Calculated properties

r2SCAN run on potassium strontium vanadium oxide (KSrVO₄) [P2₁2₁2₁, #19], at 600 K finished: lattice thermal conductivity = 1.0 W/(m K), isotopically pure lattice thermal conductivity = 1.0 W/(m K), lattice thermal conductivity in 100 nm grains = 0.98 W/(m K), lattice thermal diffusivity = 0.41 mm²/s, isochoric heat capacity = 2.49 MJ/(m³ K)